cotunnite-type ThS2, (001) surface plane, 17.1 Å thick film; HSE03; surface electron affinity χ 3.46 eV